Simulation summary

According to HSE, MgSnF6 (P4/mmm, tetragonal) (P4/mmm ordering, 33% unlike pairs) (remark: doubtful: it includes the strain energy of another functional's geometry) has an energy relative to the Fm-3m order of 277.7 meV/atom.